Calculated properties

According to r²SCAN, BaAg2Al4 (Cmmm, orthorhombic) has an average volume of barium atoms by Bader partitioning of 26.3 Å3, an average volume of silver atoms by Bader partitioning of 27.7 Å3 and an average volume of aluminum atoms by Bader partitioning of 17.1 Å3.

According to r²SCAN, Ca2ZnAl (P4/mmm, tetragonal) has an average volume of calcium atoms by Bader partitioning of 15.3 Å3, an average volume of zinc atoms by Bader partitioning of 32.2 Å3 and an average volume of aluminum atoms by Bader partitioning of 37.9 Å3.